{"compound": "SmAgPb intermetallic", "space_group": "P6_3mc, No. 186", "system": "holes", "method": "HSE", "maximum power factor per unit relaxation time (PF/τ) at room temperature [×10¹⁰ W/(m K² s)]": 0.22, "maximum power factor per unit relaxation time (PF/τ) at 600 K [×10¹⁰ W/(m K² s)]": 1.4, "maximum power factor per unit relaxation time (PF/τ) at 900 K [×10¹⁰ W/(m K² s)]": 3.9}
{"compound": "zircon-type HfO4Si", "system": "Al_Si–F_O pair", "method": "HSE", "remark": "shallow levels aren't counted", "highest stable q [e]": 1}